antiperovskite Ti3TlN / r²SCAN / Ti 3d partial density of states at the Fermi level per eV per Ti atom: 0.65 / Tl 6s partial density of states at the Fermi level per eV per Tl atom: 0.003 / Tl 6p partial density of states at the Fermi level per eV per Tl atom: 0.048 / N 2p partial density of states at the Fermi level per eV per N atom: 0.047
Hf2NiSb [P21/m] / r²SCAN / Hf 5d partial density of states at the Fermi level per eV per Hf atom: 0.88 / Ni 3d partial density of states at the Fermi level per eV per Ni atom: 0.64 / Sb 5s partial density of states at the Fermi level per eV per Sb atom: 0.009 / Sb 5p partial density of states at the Fermi level per eV per Sb atom: 0.10